First-principles data

| Crystal | Space group | Method | Energy above hull [meV/atom] | Cohesive energy [eV/atom] | States at Fermi level [per eV per atom] | Unenhanced Sommerfeld coefficient [mJ/(mol K²)] | Density [g/cm³] |
|---|---|---|---|---|---|---|---|
| MgZrInGa | Pmmm | r2SCAN meta-GGA | 42 | 3.56 | 0.30 | 2.84 | 6.33 |
| Ti₅Zn | P6̄2m | r2SCAN meta-GGA | 57 | 4.18 | 0.49 | 6.90 | 5.07 |